Simulation summary

HfNb3V8 [#156] was studied in r2SCAN meta-GGA, where its CIELAB lightness equals 84, its CIELAB red-green coordinate a* equals -2, its colour coordinate b* equals 2 and its C* (CIELAB color) equals 3.
ordered PbSe0.5S1.5 [#26] was studied in r2SCAN meta-GGA, where its calculated minimum direct band gap equals 0.884 eV.
Within AM05, Zr3CrAl2C2 [#156] (in the Ta3CrAl2C2 lattice) is found to have a density of electronic states g(E) within roughly 0.2 eV on either side of the Fermi level of 0.534 states/eV per atom.
The (11-20) surface plane of VB3 [#166] (4.4 Å thick layer) was studied in GGA-PBEsol, where its workfunction equals 4.9 eV.
Within r2SCAN meta-GGA, Li14P2N6O3 [#147] (ε_biax = +2.4% in the (0001) plane) is found to have a calculated minimum direct band gap of 4.583 eV.
Within GGA-PBEsol, Hf2AlGe2 [#12] is found to have a density of electronic states g(E) within roughly 0.4 eV on either side of the Fermi level of 0.388 states/eV per atom and a highest zone-center phonon frequency of the computed cell of 378.7 cm-1.
Ca2RuIrGaSi [#25] (shear strain of +2.25% between the [010] and [100] directions) was studied in GGA-PBEsol, where its lowest zone-center optical phonon frequency (negative if imaginary) equals 126.0 cm-1.
Zr3Ir2AuZn3 [#189] was studied in r2SCAN meta-GGA, where its CIELAB lightness equals 79, its CIELAB red-green coordinate a* equals -3, its colour coordinate b* equals 1 and its C* (CIELAB color) equals 3.
Within r2SCAN+U, CaCrP2O7 [#2] is found to have a maximum spin moment within an atomic sphere of 3.10 μ_B.
Within r2SCAN+D3(BJ), ZrTeHI [R3m] is found to have an elastic tensor component C13 of 8.33 GPa, an elastic tensor component C33 of 40.10 GPa, an elastic tensor component C44 of 10.15 GPa and a Voigt-Reuss-Hill Poisson ratio ν_VRH of 0.238.
Within r2SCAN with HSE06 band edges, a carbon atom occupying a nitrogen lattice site (C_N) in γ-trigermanium tetranitride is found to have a 0–0 transition energy for electron capture starting from charge state 0 of 2.13 eV, a dFC (electron capture, initial charge state 0) of 0.60 eV, a mean phonon energy ħω for electron capture at q = 0 of 69 meV, a lower-bound Huang-Rhys factor for capture of an electron by the defect with charge 0 of 8.6 and an Eem (radiative e⁻ capture, initial charge 0) of 1.54 eV.
Within r2SCAN+U+rVV10 shifted to the HSE06 gap, Cs2PbMnCl6 [#225] is found to have a long-wavelength index of refraction of 1.85, an electronic contribution to the dielectric constant of 3.42, an optical constant n at 589 nm of 1.90, an Abbe value of 24, a photon energy at which the direct absorption coefficient reaches 1 μm⁻¹ of 4.30 eV and a calculated blueshift of the absorption onset from the bandgap of 0.26 eV.
Within r2SCAN+U, wolframite-type iron orthovanadate [#13] (remark: elastically unstable) is found to have an elastic tensor component C44 of 73.8 GPa, an elastic tensor component C55 of 115 GPa, an elastic tensor component C66 of 5.8 GPa, an elastic tensor component C15 of 4.8 GPa, an elastic tensor component C25 of -17.8 GPa and an elastic tensor component C35 of 13.1 GPa.
ScZr4 [#87] was studied in r2SCAN meta-GGA, where its density of electronic states g(E) within roughly 0.4 eV on either side of the Fermi level equals 1.381 states/eV per atom.
Within HSE06 hybrid DFT, pyrochlore bismuth platinate is found to have a magnetization M of 0.0 μ_B/atom.
Within G₀W₀@r2SCAN, Na4OBr2 [#139] (gap: G0W0) is found to have a calculated lowest direct QP bandgap (G0W0, before subtracting the exciton binding energy) of 4.59 eV.